| Compound | Symmetry | Functional | Result |
|---|---|---|---|
| monoclinic ordered In0.5Ga0.5Y2N3 | Cm, no. 8 | r²SCAN | cell volume V 380.7 Å³; number of atoms in the cell 24; volume per atom 15.86 Å³ |
| tetragonal ZnBeSe2 | P-4m2, no. 115 | GGA-PBEsol | cell volume V 77.97 Å³; number of formula units Z 1 |
| orthorhombic CdHgBeTe3 | Imm2, no. 44 | HSE | cell volume V 366.9 Å³; number of formula units Z 2 |
| Hf4InGaC2 | C2/m | GGA-PBEsol | cell volume V 530.7 Å³; number of atoms in the cell 32 |
| rhombohedral TiGe | R-3m, no. 166 | PET-MAD-S 1.6 (machine-learned potential) | cell volume V (hexagonal axes) 98.35 Å³; number of atoms in the cell 6 |
| hexagonal Al2K3H9 | P6_3/mmc, no. 194 | r²SCAN | cell volume V 392.8 Å³; number of formula units Z 2; volume per atom 14.03 Å³ |
| tetragonal Al4Ba | I4/mmm, no. 139 | r2SCAN+rVV10 | cell volume V 234.3 Å³; number of atoms in the cell 10; volume per atom 23.43 Å³ |
| cubic PtRhGe | F-43m, no. 216 | GGA-PBEsol | cell volume V (Z = 4) 188.2 Å³ |
| monoclinic W2TaSiGe5 | Cm, no. 8 | GGA-PBE | cell volume V 280.7 Å³; number of formula units Z 2 |
| MnTiVO4 | Cm | MACE-MPA-0 (machine-learned potential) | cell volume V 159.0 Å³; number of formula units Z 2 |
| rhombohedral GaCu2RuSc4 | R-3m, no. 166 | SevenNet-0 (machine-learned potential) | cell volume V (hexagonal axes) 422.4 Å³; number of atoms in the cell 24 |
| orthorhombic SnGe2ZnO4 | Pmm2, no. 25 | rVV10 | cell volume V (Z = 1) 132.2 Å³ |
| cubic In26PdN27 | F-43m, no. 216 | HSE | cell volume V (216 atoms) 3333 Å³ |
| Zn2CrSe4 | P-42m | rev-vdW-DF2 | cell volume V (Z = 1) 179.5 Å³ |
| hcp Zn | - | optB88-vdW | cell volume V 31.18 Å³; number of atoms in the cell 2 |
| hexagonal WMnO4 | P6_3mc, no. 186 | GGA-PBE | cell volume V 332.3 Å³; number of formula units Z 2; volume per atom 27.69 Å³ |
| Pt2Cu3Ag3 | Fmmm | HSE12 | cell volume V (32 atoms) 476.8 Å³ |
| tetragonal CaLi2Ge2 | I4/mmm, no. 139 | GGA-PBE | cell volume V (Z = 2) 202.7 Å³ |
| rhombohedral ScTl2NaI6 | R3, no. 146 | r2SCAN+rVV10 | cell volume V (hexagonal axes) 1176 Å³; number of formula units Z 3 |
| rhombohedral ZrTe | R-3m, no. 166 | r²SCAN | cell volume V (hexagonal axes, 12 atoms) 347.5 Å³; volume per atom 28.96 Å³ |
| CaAc2O3Te | C2/m | r²SCAN | cell volume V 620.8 Å³; number of formula units Z 4 |
| Ag2ZnBe3Al2Te8 | P1 | r2SCAN+rVV10 | cell volume V (Z = 1) 429.6 Å³; volume per atom 26.85 Å³ |
| rhombohedral GaInSb2 | R-3m, no. 166 | GGA-PBE | cell volume V (hexagonal axes) 320.0 Å³; number of formula units Z 3 |
| monoclinic In3Sc4N7 | C2/m, no. 12 | GGA-PBEsol | cell volume V 329.2 Å³; number of atoms in the cell 28; volume per atom 11.76 Å³ |